Calculations on RhSbS (Pca21) with r²SCAN yield a S rms displacement from equilibrium along a, ⟨u_a²⟩^(1/2), at 298 K of 0.066 Å, a √⟨u_b²⟩ of S at 298 K of 0.065 Å and a root-mean-square displacement of sulfur along the c axis at 298 K of 0.067 Å.

Calculations on monoclinic Ba6PdAg2Au (P21/c, No. 14) with r²SCAN yield a barium 5d density of states at the Fermi energy per eV per barium atom of 0.72, a palladium 4d density of states at the Fermi energy per eV per palladium atom of 0.057, a silver 4d density of states at the Fermi energy per eV per silver atom of 0.016 and a gold 5d density of states at the Fermi energy per eV per gold atom of 0.026.

Calculations on alpha-As2Te3 (C2/m, No. 12) with diffusion Monte Carlo on cohesion (with LDA's fixed nodes, against r2SCAN+rVV10) yield a DMC correction to the cohesive energy of -0.14 eV/atom.

With r2SCAN+rVV10, we obtain for a neutral Pb vacancy (V_Pb) in triclinic Pb2Se5 (P1, No. 1) a change in net magnetic moment per vacancy of 0.00 Bohr magnetons.